Simulation summary

Crystal, Space group, Case, Functional, Remark, Result
CuTe (copper monotelluride), P-3m1, -, r2SCAN+rVV10, -, D(EF) 0.52 per eV per atom
NaY(PO₄)F, C2/m, Oᵢ defect, HSE06, -, transition level ε(+/2+) measured from the VBM 0.74 eV; transition level ε(+/2+) measured down from the CBM 6.78 eV; transition level ε(0/+) measured from the VBM 1.12 eV; transition level ε(0/+) measured down from the CBM 6.40 eV; transition level ε(2-/0) measured from the VBM 3.74 eV; transition level ε(2-/0) measured down from the CBM 3.78 eV
NdIBr₂, C2/m, -, r2SCAN+rVV10, 4f levels left out, hull distance 72 meV atom⁻¹; mass per unit volume 4.42 g cm⁻³; E_form (SOC) -1.921 eV per atom
Sc2HfS5, Cmcm, -, r2SCAN, -, Hf quadrupolar coupling magnitude 1048 MHz; Hf NQR frequency ν_NQR (highest line) 214 MHz
Er2CuB4O10, P21/c, -, r2SCAN shifted to the HSE06 gap, -, b-axis refractive index at 589 nm 1.78; n(589 nm) at 14° from the a axis 1.82; refractive index at 589 nm at 14° to the c axis 1.84
RbHg₂Cd₂As₃, Pmmm, -, r2SCAN+rVV10, -, mass per unit volume 7.36 g cm⁻³; ΔE vs. competing phases 89 meV atom⁻¹; atomization energy per atom 1.95 eV per atom; density of states at the Fermi energy 0.06 per eV per atom
Mg₂Sn₃S₅, R-3m, -, r2SCAN, -, lowest zone-centre optic mode frequency (negative when imaginary) 41.44 1/cm
KSn₂I₄Br, P2₁/c, -, DD-RSH-CAM with spin-orbit coupling, -, calculated energy gap 3.2 eV